Simulation summary

formula, symmetry, method, density of electronic states g(E) within roughly 0.2 eV on either side of the Fermi level [states/eV per atom]
Al2Co2Ge, P-3m1, rMS-RPBEl, 0.631